Compound  Symmetry  Theory  Remark  Computed band gap [eV]
Ba$_2$MgAlSi$_2$  Ibam, #72  r²SCAN  -  0.00
K2TeCl4  I4/mmm  LDA (VWN)  -  1.88
KErSnCl$_6$  P312, #149  HSE  4f levels left out  4.73
Ti$_4$OS$_8$Cl$_6$  C2/c, #15  HSE  -  2.68